Simulation summary

beta-beryllium oxide, Cu(i) center by r2SCAN with HSE06 band edges (remark: further charges may be stable) → unpaired electrons (charge +2) 1, unpaired electrons (charge +1) 0.00, unpaired electrons (charge -1) 0.00
Ba4MgGe2N6 in Fddd by r2SCAN → mean Bader basin volume (Ba) 25.4 Å³, mean Bader basin volume (Mg) 6.9 Å³, mean Bader basin volume (Ge) 9.4 Å³, mean Bader basin volume (N) 18.9 Å³